First-principles data

Cs2RhCl5 [P4/mmm, #123] / AM05 / net magnetic moment 0.30 μB/formula unit
RaSn2As2 [R-3m, #166] / rev-vdW-DF2 / magnetic moment 0.00 μB/formula unit
NiPd2F6 [Pbca, #61] / r2SCAN+U+rVV10 / total magnetic moment per formula unit 0.00 μB
NaHgAs [Pbcm, #57] / r2SCAN+rVV10 / net magnetic moment 0.00 μB per formula unit
ScFeB4 [Pbam, #55] / r2SCAN / total spin moment 0.00 μB per formula unit
CsHg4Cl5 [I4mm, #107] / r2SCAN+rVV10 / total spin moment per formula unit 0.00 μB
Na2BeB2O5 [C2/c, #15] / PBE / total spin moment 0.00 μB per formula unit
SnHgTiTe4 [R3m, #160] / r2SCAN / total spin moment per formula unit 0.42 μB